Calculated properties

Compound  Space group  Functional  Result
Al$_4$Gd$_2$O$_{15}$Sr$_6$  No. 5  r2SCAN  nearest neighbours (Al–O) 1.73 Å; nearest neighbours (Gd–O) 2.24 Å; nearest neighbours (Sr–O) 2.36 Å
GaSZr  No. 129  r2SCAN  nearest neighbours (Ga–Ga) 2.54 Å; nearest neighbours (Zr–S) 2.66 Å
rubidium calcium chloride (RbCaCl$_3$)  No. 140  r²SCAN+rVV10  nearest neighbours (Ca–Cl) 2.69 Å; nearest neighbours (Rb–Cl) 3.34 Å
Al$_2$BaFeGa  No. 123  r2SCAN  nearest neighbours (Fe–Al) 2.36 Å; nearest neighbours (Fe–Ga) 2.37 Å; nearest neighbours (Ba–Ga) 3.34 Å
Co$_3$Sn$_5$Y$_2$  No. 36  r2SCAN  nearest neighbours (Co–Sn) 2.53 Å; nearest neighbours (Y–Co) 2.78 Å; nearest neighbours (Y–Sn) 3.11 Å
cubic Laves phase Ir$_2$Pu  -  r2SCAN  nearest neighbours (Ir–Ir) 2.67 Å; nearest neighbours (Pu–Ir) 3.14 Å
Au$_5$Ca$_3$Zn$_6$  No. 59  r2SCAN  nearest neighbours (Au–Zn) 2.62 Å; nearest neighbours (Zn–Zn) 2.65 Å; nearest neighbours (Ca–Au) 3.07 Å
MoRu$_5$Si$_4$  No. 123  r2SCAN  nearest neighbours (Ru–Si) 2.45 Å; nearest neighbours (Mo–Ru) 2.77 Å
SrY3Fe  Pm-3m  r2SCAN  nearest neighbours (Y–Fe) 2.73 Å; nearest neighbours (Sr–Y) 3.87 Å
C$_2$Hf$_4$STe  No. 187  r2SCAN  nearest neighbours (Hf–C) 2.30 Å; nearest neighbours (Hf–S) 2.68 Å; nearest neighbours (Hf–Te) 2.93 Å
PtGeS  Pca21  r2SCAN  nearest neighbours (Ge–S) 2.33 Å; nearest neighbours (Pt–Ge) 2.46 Å
Bi14MoO24  P1  r2SCAN  nearest neighbours (Mo–O) 1.77 Å; nearest neighbours (Bi–O) 2.08 Å
Pt$_3$RhSr$_2$  No. 166  r2SCAN  nearest neighbours (Pt–Pt) 2.75 Å; nearest neighbours (Rh–Pt) 2.75 Å; nearest neighbours (Sr–Pt) 3.22 Å
BaCuNa$_2$O$_8$V$_2$  No. 15  r²SCAN+U  nearest neighbours (V–O) 1.69 Å; nearest neighbours (Cu–O) 1.95 Å; nearest neighbours (Na–O) 2.32 Å; nearest neighbours (Ba–O) 2.72 Å
CsLiO$_3$Sn  No. 11  r2SCAN  nearest neighbours (Li–O) 1.90 Å; nearest neighbours (Sn–O) 2.00 Å; nearest neighbours (Cs–O) 3.10 Å
N$_3$WY  No. 40  r2SCAN  nearest neighbours (W–N) 1.79 Å; nearest neighbours (Y–N) 2.30 Å